Simulation summary

Crystal & Symmetry & Functional & Result \\
\hline
V9Hg2B16 & P-3m1 & r²SCAN & conventional cell volume 242.2 Å³; number of atoms in the cell 27; volume per atom 8.970 Å³ \\
SrPbAu₄S₄ & No. 5 & optB86b-vdW & conventional cell volume 480.6 Å³; number of atoms in the cell 20 \\